Computed values

trigonal lithium magnesium copper antimonide Li13Mg8Cu15Sb4 (P-3m1, #164) was studied in r²SCAN, where its cell volume equals 644.0 Å³ and its number of formula units Z equals 1.
Within PET-OMat-S+D3(BJ) (machine-learned potential), Al2NP (R3m) is found to have a volume of the conventional unit cell (hexagonal axes, Z = 3) of 177.3 Å³.